r2SCAN+rVV10 run on BrI2In [#2] finished: V/N = 36.6 Å3/atom
r2SCAN run on YZr3 [#59] finished: Y 4d orbital occupancy per atom = 2.2, occupied Y 4d band center relative to the Fermi level = -1.31 eV, Zr 4d orbital occupancy per atom = 3.0, occupied Zr 4d band center relative to the Fermi level = -1.18 eV
r2SCAN run on oP10-iron tetraboride (remark: the magnetic order is undecided) finished: max. atomic moment = 0.13 μ_B, saturation magnetic polarisation Js = 0.06 T, absolute value of the spin polarization at EF = 58 %, energetic preference for ferromagnetism over the lowest-lying alternative ordering = 2 meV per magnetic atom
LDA run on niobium(V) oxide (Nb2O5) [#12], +3% [001] uniaxial strain finished: calculated Eg = 2.60 eV [measured: Nb2O5 (phase not stated): band gap 3.4 eV (n-type)]